compound	space group	case	functional	remark	result
Ca2NiZn	Amm2	-	r2SCAN	-	average QTAIM charge of Ca 1.29 e; average QTAIM charge of Ni -1.47 e; average QTAIM charge of Zn -1.11 e
Sc3As2S	Immm	10 GPa	PBEsol	-	frequency of the lowest Γ-point optical mode (negative values denote imaginary frequencies) 110.0 cm^-1
TlMgGaF6	Imma	-	r2SCAN	-	hull distance 0.0 meV atom⁻¹; cohesive energy per atom 4.36 eV per atom; density 5.21 g/cc; formation energy with SOC -3.013 eV per atom
MgAgGa3	P21/m	-	r2SCAN	-	orbital-resolved DOS at E_F for Ag 4d (eV⁻¹ per Ag atom) 0.041; orbital-resolved DOS at E_F for Ga 4s (eV⁻¹ per Ga atom) 0.074; orbital-resolved DOS at E_F for Ga 4p (eV⁻¹ per Ga atom) 0.27
BaCu2Zn2	C2/c	-	r2SCAN	-	average QTAIM charge of Ba 1.24 e; average QTAIM charge of Cu -0.43 e; average QTAIM charge of Zn -0.19 e
SbOF3	P-1	F on O's site, site 2i at 0.03 0.77 0.68, in equilibrium with the phases into which the crystal would decompose	r²SCAN+rVV10 with HSE06 band edges	-	formation energy (charge +1, Fermi level at VBM) -2.15 eV; formation energy (charge 0, Fermi level at VBM) 1.58 eV; formation energy (charge -1, Fermi level at VBM) 4.86 eV
CdVO3	P-1	-	r²SCAN+U	-	density 6.03 g/cc; energy above the lowest-energy combination of other phases 20 meV atom⁻¹
monoclinic LaPO4	-	(010) facet, O-terminated, with O and LaPO beneath, from the bulk band edges	HSE06	-	E_vac − E_VBM 8.14 eV
interface between Pt(001) and WO3(001)	-	-	r²SCAN+rVV10	this method failed a lab check: a work of adhesion's change between two substrates	interfacial work of separation 0.730 J/m^2; adhesion work (no more than twice the surface energy of the metal) 0.728 J/m^2; contact angle 135 deg
Sr2RhRuO6	R-3	-	r2SCAN	-	single-axis rms displacement u_rms (Sr, 298 K) 0.081 angstrom; single-axis rms displacement u_rms (Rh, 298 K) 0.051 angstrom; single-axis rms displacement u_rms (Ru, 298 K) 0.051 angstrom; single-axis rms displacement u_rms (O, 298 K) 0.092 angstrom
BaPt2In2	P4/nmm	-	r2SCAN	-	η_Q(Ba) 0.00
Rb2Ag2MgBr6	C2/m	-	r²SCAN+rVV10	-	conduction-band effective mass 0.36 mₑ